DFT results

InBN2 (P-6m2) by rev-vdW-DF2 → cell volume V 48.04 Å³, number of atoms in the cell 4
CuIr3 (Cmmm) by DFT (LDA) → cell volume V 106.6 Å³, number of atoms in the cell 8
MoCrN2 (P4/mmm, No. 123) by MACE-MPA-0 (machine-learned potential) → cell volume V (4 atoms) 38.22 Å³, volume per atom 9.555 Å³
IrRhHf2 (Pmmn, No. 59) by DFT (r2SCAN) → cell volume V (Z = 2) 138.6 Å³
Mg5SSeTe3 (R3m, No. 160) by DFT (PBEsol) → cell volume V (hexagonal axes) 884.9 Å³, number of formula units Z 3
ZrTa2Al4 (I4/mmm) by DFT (r2SCAN) → cell volume V (14 atoms) 243.9 Å³
Ni8Li3Cu (P-3m1) by r²SCAN+rVV10 → cell volume V 128.8 Å³, number of formula units Z 1
Pt3SSe2Te3 (P3m1) by PBE+D3(BJ) → cell volume V 193.0 Å³, number of atoms in the cell 9